Pd<sub>3</sub>SnSe<sub>5</sub> (R3, no. 146); SOGGA; volume of the conventional unit cell (hexagonal axes) 521.2 Å³; number of formula units Z 3; volume per atom 19.30 Å³
TaNb<sub>2</sub>P<sub>3</sub> (Amm2, no. 38); SevenNet-l3i5 (machine-learned potential); volume of the conventional unit cell 192.5 Å³; number of atoms in the cell 12; volume per atom 16.04 Å³
Cu<sub>2</sub>Si (Fm-3m, no. 225); DFT-r2SCAN; volume of the conventional unit cell (Z = 4) 164.6 Å³
VMoAl<sub>3</sub>Si (Pc, no. 7); DFT-PBEsol; volume of the conventional unit cell 172.2 Å³; number of formula units Z 2
BaPbZr<sub>2</sub>O<sub>6</sub> (P4mm, no. 99); MACE-MPA-0 (machine-learned potential); volume of the conventional unit cell 152.8 Å³; number of atoms in the cell 10
Eu3InO (Pm-3m); DFT-r2SCAN; volume of the conventional unit cell 126.8 Å³; number of atoms in the cell 5; volume per atom 25.35 Å³
Ca<sub>2</sub>CdAs<sub>2</sub> (Cmc2<sub>1</sub>, no. 36); DFT-PBEsol; volume of the conventional unit cell (20 atoms) 492.0 Å³
Rb2HgGeSe4 (I-4); DFT-PBEsol; volume of the conventional unit cell 505.9 Å³; number of formula units Z 2